bulk 2H-tungsten disulphide, Ge hopping between interstitial positions, +2 charge state
functional: HSE06
remark: r2SCAN's barrier changed by -0.18 eV from the smaller supercell to the larger, so it may not be converged in the cell's size
migration barrier (within the (0 0 1) plane): 1.29 eV

wurtzite lithium bromide
functional: r²SCAN
mean Bader charge (Li): 0.90 e
mean Bader charge (Br): -0.90 e

KGdMnSe3 in Cmcm
functional: HSE06
calculated least direct gap: 2.96 eV

Ir2MnAl in P4/mmm
functional: r²SCAN + spin-orbit coupling
magnetic anisotropy energy: 0.73 meV per magnetic atom